Simulation summary

compound & symmetry & case & method & calculated energy gap [eV] \\
\hline
Ge$_{4}$Si$_{3}$C & No. 6 & -2.4% biaxial strain in the (100) plane & DFT (PBEsol) & 0.00 \\